Q: What does r2SCAN give for NaCuI2 (R-3m)?
A: The cell volume V (hexagonal axes, Z = 3) is 335.1 Å³.

Q: What does r2SCAN give for orthorhombic BaNi$_{2}$P$_{4}$?
A: The unit cell volume is 245.7 Å³, the number of atoms in the cell is 14 and the volume per atom is 17.55 Å³.